Simulation summary

[r²SCAN+U] huanghoite-(Ce) (BaCe(CO3)2F), (10-14) surface, O termination above 2 O (out of CO2), half a plane of C, C (out of CO2), 2 O, F and O: slab IP (E_vac minus highest occupied eigenvalue) = 5.11 eV, mean tensile surface stress (τ_11 + τ_22)/2 = 0.6 N/m
[HSE06] PdGeS2Te (space group C2/m): theoretical minimum direct energy gap = 1.700 eV